DFT results

According to PBEsol+DMFT, a (110) film of WRu2Si (about 8 Å thick (on the ordered crystal's own axes)) has an electronic specific heat coefficient of 7.912 mJ/(mol K²).